Calculated properties

crystal; space group; system; measured; method; result
RbCu4TeS2; P4/mmm; -; -; r²SCAN; "density 5.53 g/cm^3; cohesion energy 3.50 eV/atom; density of states at the Fermi level 0.38 per eV per atom"
Janus SnSSe; P3m1, No. 156; 2D sheet, 2 layers; -; LDA; cleavage energy 0.19 J m-2
tetragonal Na4CuAu; I422, No. 97; -; -; r²SCAN; "density 4.04 g/cm^3; energy above the convex hull of competing phases 85 meV/atom; density of states at the Fermi level 0.31 per eV per atom"
cubic TiNbMoRh; F-43m, No. 216; -; -; r²SCAN; "average DOS within approximately ±0.2 eV of the Fermi level 0.446 states/eV per atom; average Fermi velocity 3.582 10⁵ m/s; G_H 94.20 GPa; E_VRH 246.7 GPa; elastic tensor component C11 397.3 GPa; elastic tensor component C12 125.1 GPa"
rutile SnO2; P42/mnm; +1% uniaxial strain along [001], other dimensions held; -; AM05; lowest optical-branch frequency at the BZ center (negative for an imaginary mode) 60.84 cm^-1
Sr2LaRuO6; P21; -; -; r²SCAN; "largest atomic magnetic moment 1.58 μB; magnetization 0.00 T; FM stabilisation energy against the most favourable competing order -10 meV per magnetic atom"
ε-titanium hydride; I4/mmm, No. 139; -; a = 4.44 Å (ε, face-centred tetragonal, face-centred tetragonal cell, cathodically formed hydride layer), density = 3.9 g/cm³ (tetragonal); PBEsol; "lattice parameter along the a axis 3.176 Å; c 4.139 Å; density 3.967 g/cm^3; avg. NN distance r_NN 1.895 Å; minimum distance from Ti to its nearest neighbors 1.895 Å; maximum first-shell bond length around titanium 1.895 Å"
hcp lutetium; -; -; -; r2SCAN+rVV10; "average DOS within approximately ±0.2 eV of the Fermi level 1.639 states/eV per atom; average Fermi velocity 3.071 10⁵ m/s"